Q: What does DFT-r2SCAN give for PtCuAu in I4mm?
A: The energy above hull is 42 meV/atom, the cohesive energy is 4.41 eV/atom, the states at Fermi level is 0.38 per eV per atom, the unenhanced Sommerfeld coefficient is 2.67 mJ/(mol K²), the density is 17.12 g/cm³ and the formation energy with spin-orbit coupling is -0.077 eV/atom.

Task: estimate the DFT-r2SCAN result for Ti8AuSn2 in C2/m.
Answer: energy above hull 66 meV/atom, cohesive energy 4.61 eV/atom, states at Fermi level 0.70 per eV per atom, unenhanced Sommerfeld coefficient 18.0 mJ/(mol K²), density 6.88 g/cm³ and formation energy with spin-orbit coupling -0.312 eV/atom

Task: estimate the DFT-r2SCAN result for MnAl2SeS3 in P1.
Answer: vibrational entropy (50 K) 18.9 J/(mol K), vibrational entropy (100 K) 58.8 J/(mol K), vibrational entropy (200 K) 133.0 J/(mol K), vibrational entropy (298 K) 189.7 J/(mol K), vibrational entropy (600 K) 302.4 J/(mol K) and vibrational entropy (1000 K) 389.9 J/(mol K)

Task: estimate the DFT-r2SCAN result for MnCu5Au6 in P2/m.
Answer: energy above hull 19 meV/atom, cohesive energy 3.70 eV/atom, states at Fermi level 0.30 per eV per atom, unenhanced Sommerfeld coefficient 8.4 mJ/(mol K²), density 14.49 g/cm³ and formation energy with spin-orbit coupling -0.108 eV/atom

Task: estimate the r2SCAN, harmonic result for pyrite-type osmium(IV) sulfide (OsS2) in Pa-3.
Answer: ratio of the lowest phonon gap's upper edge to its lower (1 if there is no gap) by r2SCAN 1.37, zero-point energy by r2SCAN 55.9 meV per atom and vibrational entropy at 298 K by r2SCAN 60.9 J/(mol K)
When it is measured, the standard entropy is 54.392 J/(mol K) (298 K).

Q: What does DFT-r2SCAN give for Ca4GeN4 in P21/c?
A: The isochoric heat capacity (50 K) is 22.5 J/(mol K), the isochoric heat capacity (100 K) is 75.6 J/(mol K), the isochoric heat capacity (200 K) is 147.6 J/(mol K), the isochoric heat capacity (298 K) is 180.9 J/(mol K), the isochoric heat capacity (600 K) is 211.5 J/(mol K) and the isochoric heat capacity (1000 K) is 219.6 J/(mol K).

Task: estimate the r2SCAN+U result for BaSr2CrO5 in I4/mcm.
Answer: isochoric heat capacity (50 K) 47.7 J/(mol K), isochoric heat capacity (100 K) 109.8 J/(mol K), isochoric heat capacity (200 K) 164.7 J/(mol K), isochoric heat capacity (298 K) 188.1 J/(mol K), isochoric heat capacity (600 K) 213.3 J/(mol K) and isochoric heat capacity (1000 K) 219.6 J/(mol K)

Task: estimate the PBEsol+DMFT result for PtPdCo3Ni in R3m.
Answer: electronic heat capacity coefficient γ 155.10 mJ/(mol K²)

Q: What does PBEsol+DMFT give for D022 NbAl3 in I4/mmm (+2.25% shear strain between [100] and [001])?
A: The electronic heat capacity coefficient γ is 1.536 mJ/(mol K²).

Q: What does DFT-r2SCAN give for Ti3Bi in Pm-3n?
A: The energy above hull is 2 meV/atom, the cohesive energy is 4.27 eV/atom, the states at Fermi level is 0.52 per eV per atom, the unenhanced Sommerfeld coefficient is 4.96 mJ/(mol K²), the density is 7.81 g/cm³ and the formation energy with spin-orbit coupling is -0.151 eV/atom.

Task: estimate the DFT-r2SCAN result for Ti5Rh6In in P2/m.
Answer: energy above hull 14 meV/atom, cohesive energy 5.66 eV/atom, states at Fermi level 0.48 per eV per atom, unenhanced Sommerfeld coefficient 13.6 mJ/(mol K²) and density 8.95 g/cm³

Task: estimate the DFT-r2SCAN result for LaMgAuZn2 in Imm2.
Answer: energy above hull 46 meV/atom, cohesive energy 2.89 eV/atom, states at Fermi level 0.57 per eV per atom, unenhanced Sommerfeld coefficient 6.70 mJ/(mol K²), density 7.64 g/cm³ and formation energy with spin-orbit coupling -0.506 eV/atom

Task: estimate the DFT-r2SCAN result for YNiIr2B in P4/mmm.
Answer: energy above hull 51 meV/atom, cohesive energy 6.50 eV/atom, states at Fermi level 0.15 per eV per atom, unenhanced Sommerfeld coefficient 1.80 mJ/(mol K²), density 12.73 g/cm³ and formation energy with spin-orbit coupling -0.631 eV/atom

Q: What does PBEsol+DMFT give for BaCo2Cu in Cm?
A: The electronic heat capacity coefficient γ is 65.96 mJ/(mol K²).

Q: What does PBEsol+DMFT give for Mo2AlC MAX phase?
A: The electronic heat capacity coefficient γ is 4.896 mJ/(mol K²).

Task: estimate the r2SCAN+U result for La2AlVO6 in P2_1/c.
Answer: isochoric heat capacity (50 K) 29 J/(mol K), isochoric heat capacity (100 K) 77 J/(mol K), isochoric heat capacity (200 K) 153 J/(mol K), isochoric heat capacity (298 K) 193 J/(mol K), isochoric heat capacity (600 K) 232 J/(mol K) and isochoric heat capacity (1000 K) 243 J/(mol K)

Task: estimate the DFT-r2SCAN result for Co–Cr–B metallic glass (74 at.% Co, 5 at.% Cr and 21 at.% B) (remark: a learned potential made the glass).
Answer: vibrational entropy at 300 K 2.99 k_B per atom and zero-point energy 49.0 meV/atom

Q: What does PET-OMAD-S (machine-learned potential) give for SrCdSn2O6 in R3?
A: The mean linear thermal expansion coefficient at 300 K is 7.559 10⁻⁶/K, the mean Grüneisen parameter at 300 K is 1.110, the heat capacity at constant pressure at 300 K is 203.4 J/(mol K) and the entropy at 298.15 K is 225.9 J/(mol K).

Task: estimate the PBEsol+DMFT result for TaNb3Co8Ga4 in Pm-3m.
Answer: electronic heat capacity coefficient γ 99.31 mJ/(mol K²)

Task: estimate the DFT-r2SCAN result for Ni3Rh4Si in I4/mmm.
Answer: energy above hull 68 meV/atom, cohesive energy 5.26 eV/atom, states at Fermi level 0.83 per eV per atom, unenhanced Sommerfeld coefficient 15.60 mJ/(mol K²) and density 10.31 g/cm³

Q: What does DFT-r2SCAN give for Zr5MoRu4 in P4/mmm?
A: The energy above hull is 33 meV/atom, the cohesive energy is 6.49 eV/atom, the states at Fermi level is 0.47 per eV per atom, the unenhanced Sommerfeld coefficient is 11.1 mJ/(mol K²) and the density is 9.04 g/cm³.

Task: estimate the DFT-r2SCAN result for LaYRh4Ge4 in P4/mmm.
Answer: energy above hull 1 meV/atom, cohesive energy 5.49 eV/atom, states at Fermi level 0.50 per eV per atom, unenhanced Sommerfeld coefficient 11.8 mJ/(mol K²) and density 8.56 g/cm³

Task: estimate the PBEsol+DMFT result for CaAgCu2Ni2 in Imm2.
Answer: electronic heat capacity coefficient γ 16.278 mJ/(mol K²)

Q: What does r2SCAN, harmonic give for Sc4Co3Al16 in P4/mmm?
A: The vibrational entropy at 298 K by r2SCAN is 522 J/(mol K), the highest phonon at Γ without the LO shift by r2SCAN is 416 cm⁻¹, the most imaginary phonon (negative, or 0 if there is none) by r2SCAN is 0 cm⁻¹, the lowest optical phonon at Γ (negative if imaginary) by r2SCAN is 108 cm⁻¹, the mean phonon frequency by r2SCAN is 258 cm⁻¹ and the zero-point energy by r2SCAN is 47.9 meV per atom.